Computed values

elpasolite cesium sodium lanthanum bromide by r2SCAN+rVV10 -> highest NQR line (Br) 14.2 MHz